Task: estimate the LDA (VWN) result for Ag3Al4Co [P4/mmm, no. 123].
Answer: total spin moment 0.33 μB/formula unit

Q: What does r2SCAN meta-GGA give for Au2Ga2K [Pmmn, no. 59]?
A: The total spin moment is 0.00 μB/formula unit.

Q: What does DFT (PBEsol) give for KBeSb [P63/mmc]?
A: The total spin moment is 0.00 μB/formula unit.

Q: What does PBE+D3(BJ) give for HfVSe4 [P2/m]?
A: The total spin moment is 1.14 μB/formula unit.

Q: What does r2SCAN+U give for Cs5Fe3Ni2O10 [Cc, no. 9] (remark: the magnetic order is undecided)?
A: The total spin moment is 0.00 μB/formula unit.

Q: What does r2SCAN meta-GGA give for MnRh2Sb [I4/mmm, no. 139]?
A: The total spin moment is 4.47 μB/formula unit.

Q: What does r2SCAN meta-GGA give for AlSrY [Cmcm, no. 63]?
A: The total spin moment is 0.85 μB/formula unit.

Task: estimate the r2SCAN meta-GGA result for Al2Ca3Ge3O12 garnet.
Answer: total spin moment 0.00 μB/formula unit